{"compound": "hexagonal GaN", "system": "substitutional Ca on the Ga site", "method": "HSE06", "total spin moment for q = +1 [μ_B]": 2, "total spin moment for q = 0 [μ_B]": 1, "total spin moment for q = -1 [μ_B]": 0}
{"compound": "BaCuGaP2", "space_group": "P2_1/c", "method": "HSE06", "volume [Å^3/atom]": 20.6}
{"compound": "YCr2As3", "space_group": "P63/mmc", "method": "r²SCAN+rVV10", "volume [Å^3/atom]": 19.0}
{"compound": "Ni3Rh3Cu", "space_group": "P6_3/m", "method": "r²SCAN", "principal component of the electric field gradient at the nickel site [×10²¹ V/m²]": -1.85, "asymmetry parameter of the electric field gradient at Ni": 0.29, "magnitude of e²qQ/h at the Ni site [MHz]": 7.25, "highest-frequency Ni NQR line [MHz]": 3.68, "principal component of the electric field gradient at the rhodium site [×10²¹ V/m²]": 1.48, "asymmetry parameter of the electric field gradient at Rh": 0.89}
{"compound": "Al5As4Sb", "space_group": "I-4", "system": "-0.8% uniaxial strain along [001]", "method": "GFN1-xTB (tight binding)", "volume [Å^3/atom]": 22.3}
{"compound": "NaPd4P2", "space_group": "Cmmm", "method": "r²SCAN", "ρλ along the worst axis [×10⁻¹⁶ Ω m²]": 21.4}
{"compound": "Ca2CoRh2", "space_group": "Immm", "method": "r²SCAN", "total magnetic moment per atom [μ_B/atom]": 0.00}
{"compound": "SrIrSiN", "space_group": "P4/nmm", "method": "r²SCAN", "plasma energy ħω_p [eV]": 2.22, "square root of the mean-square Fermi velocity [×10⁵ m/s]": 5.42, "product of electrical resistivity ρ and carrier mean free path λ [×10⁻¹⁶ Ω m²]": 61.8, "ωp,min [eV]": 0.90, "Drude plasma energy (maximum over directions) [eV]": 2.64, "ρλ product along the best axis [×10⁻¹⁶ Ω m²]": 45.5}
{"compound": "V2AuSn", "space_group": "I4/mmm", "method": "r²SCAN", "σ_abs/V for a small spherical nanoparticle in water at λ = 400–700 nm [μm²/μm³]": 11, "σ_abs/V for a small spherical nanoparticle in water at λ = 700–1350 nm [μm²/μm³]": 4.7}
{"compound": "KU(PO4)2", "space_group": "R-3", "method": "r²SCAN+U", "absolute value of the spin moment μS at the U site (SOC included) [μ_B]": 0.85, "net spin moment μS from a spin-orbit calculation [μB per formula unit]": 0.94}
{"compound": "AgHg2GaS4", "space_group": "I-42m", "system": "substitutional Mn on the Ga site", "method": "r²SCAN with HSE06 band edges", "remark": "further charges may be stable", "zero-phonon line for electron capture in charge state +1 [eV]": 0.70, "relaxation energy for electron capture in charge state +1 [eV]": 0.21, "average phonon energy for electron capture in charge state +1 [meV]": 28, "luminescence peak if a centre of charge +1 captures an electron radiatively [eV]": 0.49}
{"compound": "Ag4Zn2Ga5", "space_group": "C2/m", "method": "r²SCAN", "spectral width of the indefinite-permittivity range [eV]": 0.00, "average interband dielectric loss factor ε″ over the 800–2500 nm band": 66}
{"compound": "Ti2TaMn3", "space_group": "P4/mmm", "method": "r²SCAN", "calculated Eg (with SOC) [eV]": 0.00}
{"compound": "Ac2Ir5B4", "space_group": "Fmmm", "method": "r²SCAN", "σ_abs/V for a small spherical nanoparticle in water at λ = 400–700 nm [μm²/μm³]": 13, "σ_abs/V for a small spherical nanoparticle in water at λ = 700–1350 nm [μm²/μm³]": 3.7}
{"compound": "Ca3GaO", "space_group": "Pm-3m", "method": "r²SCAN", "Ga 4s electron count per atom (filled states)": 1.6, "mean energy of the filled gallium 4s states measured from the Fermi level [eV]": -5.61, "Ga 4p electron count per atom (filled states)": 3.6, "mean energy of the filled gallium 4p states measured from the Fermi level [eV]": -0.92, "O 2p electron count per atom (filled states)": 5.4, "mean energy of the filled oxygen 2p states measured from the Fermi level [eV]": -4.71}
{"compound": "Li2TlPSe4", "space_group": "I-42m", "method": "r²SCAN+rVV10", "volume [Å^3/atom]": 24.2}
{"compound": "Hf2TaWS8", "space_group": "P3m1", "method": "r²SCAN+rVV10", "enthalpy of formation [eV atom⁻¹]": -1.37}
{"compound": "RbLaP2S6", "space_group": "P21/c", "method": "r²SCAN+rVV10", "convex hull distance ΔE_hull [meV atom⁻¹]": 0.0, "cohesive energy of the solid [eV atom⁻¹]": 4.27, "crystal density [g/cm3]": 3.18}
{"compound": "Sr3In3Al2", "space_group": "Cmcm", "method": "r²SCAN", "stiffness coefficient c11 [GPa]": 74.1, "stiffness coefficient c12 [GPa]": 25.1, "stiffness coefficient c13 [GPa]": 25.5, "stiffness coefficient c22 [GPa]": 72.9, "stiffness coefficient c23 [GPa]": 16.5, "stiffness coefficient c33 [GPa]": 75.3}
{"compound": "LuI3", "space_group": "R-3", "method": "r²SCAN shifted to the HSE06 gap+SOC", "E_onset (direct absorption, α = 1/μm) [eV]": 3.96, "calculated optical absorption onset relative to Eg [eV]": 0.41, "E_onset (direct absorption, α = 10/μm) [eV]": 4.12, "direct-transition absorption coefficient α(589 nm) [per μm]": 0.00, "ideal solar conversion efficiency of a 0.5 micron thick PV cell without phonon-assisted absorption [%]": 0.0}
{"compound": "Ti4O5", "space_group": "I4/m", "system": "neutral O vacancy, site 8h at 0.19 0.59 0, O-rich", "method": "r²SCAN+U", "change in total magnetic moment [μ_B]": 0.0}
{"compound": "ZrO2-HfO2 glass (47 mol% HfO2, balance ZrO2)", "method": "r²SCAN+rVV10", "remark": "a learned potential made the glass", "mass per unit volume [g/cm3]": 7.356, "tensile modulus [GPa]": 135.187, "average cation coordination number": 6.456, "mean bond distance [Å]": 2.120, "formation energy relative to the pure elements [eV atom⁻¹]": -3.686}
{"compound": "KLiFe2Cl8", "space_group": "C2/m", "method": "r²SCAN+U+rVV10", "largest spin magnetic moment in an atom-centered sphere [μ_B]": 3.90}
{"compound": "K2Co(CO3)2·4H2O", "space_group": "P2_1/c", "system": "at 300 K", "method": "r²SCAN+U+rVV10", "LTC along the b-axis [W/m·K]": 1.2, "lattice thermal conductivity along [001] [W/m·K]": 1.2}